r2SCAN meta-GGA predicts that SrPt2GaGe (P4/nmm) has an E_form of -0.90 eV atom⁻¹. HSE06 hybrid DFT gives ordered HfPtZn0.5Hg0.5 (C2/m) an E_form of -0.87 eV atom⁻¹. r2SCAN meta-GGA predicts that ScRh2Sn (I4/mmm) has an E_form of -0.94 eV atom⁻¹. Experiment gives GeSe2 (phase not stated) a formation enthalpy of -90 kJ/mol, or -0.311 eV/atom (298 K). r²SCAN+D4 predicts that GeSe2 (Ibam) has an E_form of -0.27 eV atom⁻¹.